DFT results

| crystal | symmetry | functional | result |
|---|---|---|---|
| Al2Te2S | Cc, #9 | r2SCAN+rVV10 | cell volume (Z = 4) 583.0 Å³; volume per atom 29.15 Å³ |
| CoNiB2 | Amm2, #38 | PBEsol | unit cell volume 61.80 Å³; number of formula units Z 2; volume per atom 7.725 Å³ |
| CSi2 | C2/m, #12 | GFN1-xTB (tight binding) | unit cell volume 173.0 Å³; number of formula units Z 4 |
| Janus SnSSe | - | PBE+D3(BJ) | cell volume V (Z = 1) 72.12 Å³ |